- Ag$_{5}$Au$_{4}$Zn (P-1): r²SCAN nearest neighbours (Au–Au) 2.82 Å, nearest neighbours (Au–Zn) 2.83 Å, nearest neighbours (Ag–Ag) 2.84 Å, nearest neighbours (Ag–Au) 2.84 Å
- SrNiF$_{5}$ (C2/c): r2SCAN+U nearest neighbours (Ni–F) 1.78 Å, nearest neighbours (Sr–F) 2.39 Å
- Cs$_{3}$RbNa$_{2}$As$_{2}$ (P3m1): r2SCAN+rVV10 nearest neighbours (Na–As) 3.13 Å, nearest neighbours (Rb–Na) 3.61 Å, nearest neighbours (Cs–Na) 3.67 Å, nearest neighbours (Cs–As) 3.68 Å
- Ni$_{9}$InGe$_{2}$ (P4/mmm): r²SCAN nearest neighbours (Ni–Ge) 2.46 Å, nearest neighbours (Ni–Ni) 2.49 Å, nearest neighbours (Ni–In) 2.54 Å
- BaNiUS$_{3}$ (Cmcm): r²SCAN nearest neighbours (Ni–S) 2.29 Å, nearest neighbours (U–S) 2.68 Å, nearest neighbours (Ba–S) 3.13 Å
- ScVO4 (P21/c): r²SCAN nearest neighbours (V–O) 1.81 Å, nearest neighbours (Sc–O) 2.07 Å
- CuInVO$_{5}$ (P2$_{1}$/c): r²SCAN nearest neighbours (V–O) 1.65 Å, nearest neighbours (Cu–O) 1.92 Å, nearest neighbours (In–O) 2.13 Å
- FePd$_{4}$Cu$_{3}$ (P4/mmm): r²SCAN nearest neighbours (Fe–Pd) 2.59 Å, nearest neighbours (Pd–Cu) 2.59 Å
- Ti4Nb2Mo (P-1): r²SCAN nearest neighbours (Ti–Mo) 2.62 Å, nearest neighbours (Nb–Nb) 2.72 Å
- Ca$_{2}$Pt$_{3}$As (R-3m): r²SCAN nearest neighbours (Pt–As) 2.64 Å, nearest neighbours (Ca–Pt) 3.07 Å
- Rb$_{2}$Rh(NO$_{3}$)$_{5}$·H$_{2}$O (P-1): r²SCAN nearest neighbours (H–O) 0.98 Å, nearest neighbours (N–O) 1.22 Å, nearest neighbours (Rh–O) 2.01 Å, nearest neighbours (Rb–O) 2.86 Å
- SiTe (Cm): r2SCAN+rVV10 nearest neighbours (Si–Si) 2.36 Å, nearest neighbours (Si–Te) 2.53 Å
- LaAgGa$_{2}$Al$_{4}$ (P4/mmm): r²SCAN nearest neighbours (Ga–Ga) 2.44 Å, nearest neighbours (Ga–Al) 2.61 Å, nearest neighbours (Ag–Al) 2.62 Å, nearest neighbours (La–Ga) 3.35 Å
- BaMn(SO$_{4}$)$_{2}$ (P321): r2SCAN+U nearest neighbours (S–O) 1.48 Å, nearest neighbours (Mn–O) 2.17 Å, nearest neighbours (Ba–O) 2.89 Å
- Gd3Fe4AmO12 (Pm): r2SCAN+U nearest neighbours (Fe–O) 2.00 Å, nearest neighbours (Gd–O) 2.28 Å, nearest neighbours (Am–O) 2.31 Å
- CaCN$_{2}$ (P2$_{1}$/c): r²SCAN nearest neighbours (C–N) 1.23 Å, nearest neighbours (Ca–N) 2.40 Å
- Na$_{2}$CuAuF$_{8}$ (P-1): r²SCAN nearest neighbours (Cu–F) 1.76 Å, nearest neighbours (Au–F) 1.93 Å, nearest neighbours (Na–F) 2.27 Å
- Ce2AtBr5 (Pm): r2SCAN+U nearest neighbours (Ce–Br) 2.99 Å, nearest neighbours (Ce–At) 3.31 Å
- BiSb$_{2}$Te$_{3}$ (P-3m1): r2SCAN+rVV10 nearest neighbours (Sb–Sb) 2.93 Å, nearest neighbours (Sb–Te) 3.01 Å, nearest neighbours (Bi–Te) 3.05 Å
- Ba$_{2}$Pt$_{6}$GaSb (C2/m): r²SCAN nearest neighbours (Pt–Ga) 2.54 Å, nearest neighbours (Pt–Sb) 2.63 Å, nearest neighbours (Ba–Pt) 3.24 Å
- La$_{5}$GeS$_{4}$ (I4/m): r2SCAN+rVV10 nearest neighbours (La–S) 2.96 Å, nearest neighbours (La–Ge) 2.97 Å
- CsAm(SO$_{4}$)$_{2}$ (P-3): r²SCAN nearest neighbours (S–O) 1.45 Å, nearest neighbours (Am–O) 2.34 Å, nearest neighbours (Cs–O) 3.27 Å
- CuAsF$_{6}$ (P-31c): r²SCAN nearest neighbours (As–F) 1.77 Å, nearest neighbours (Cu–F) 2.16 Å
- Ca$_{2}$CuRuO$_{6}$ (P2$_{1}$/c): r²SCAN nearest neighbours (Ru–O) 1.94 Å, nearest neighbours (Cu–O) 1.99 Å, nearest neighbours (Ca–O) 2.29 Å